Calculated properties

Task: estimate the r2SCAN+U result for Mn₂LaO₅ (Pbam).
Answer: unit cell volume (Z = 4) 385.3 Å³ and volume per atom 12.04 Å³